Simulation summary

Task: estimate the HSE06 with spin–orbit coupling result for electrons in Na2CdCl4 [Pbam].
Answer: S (900 K, doping 1e+18 cm⁻³) -525 uV/K, S (900 K, doping 1e+19 cm⁻³) -329 uV/K and S (900 K, doping 1e+20 cm⁻³) -149 uV/K

Q: What does PBEsol give for the (11-20) surface of ScZn2 [P6/mmm] (6.4 Å film)?
A: The work function φ is 4.23 eV.